## B4AlSb5 (Imm2, #44)
DFT-PBE results
volume of the conventional unit cell (20 atoms): 409.6 Å³
volume per atom: 20.48 Å³

## anatase-type SnO2
rigid-ion Morse (force field) results
volume of the conventional unit cell: 158.7 Å³
number of atoms in the cell: 12

## zinc-blende SiGe (F-43m)
DFT-PBE results
volume of the conventional unit cell (8 atoms): 175.6 Å³

## Ni9Zn2Al7 (P-31m, #162)
DFT-r2SCAN results
volume of the conventional unit cell: 210.4 Å³
number of formula units Z: 1

## Li4BeAl6SiO8N4 (Pmn2_1, #31)
r²SCAN+rVV10 results
volume of the conventional unit cell: 463.2 Å³
number of formula units Z: 2

## CaCuAgGa2 (I-4m2, #119)
DFT-r2SCAN results
volume of the conventional unit cell (10 atoms): 190.8 Å³

## BaZnAgGe2 (I-4m2, #119)
PET-OMAD-S (machine-learned potential) results
volume of the conventional unit cell (10 atoms): 215.6 Å³
volume per atom: 21.56 Å³

## zircon-type ScPO4 (I4_1/amd, #141)
RPBE results
volume of the conventional unit cell: 268.1 Å³
number of formula units Z: 4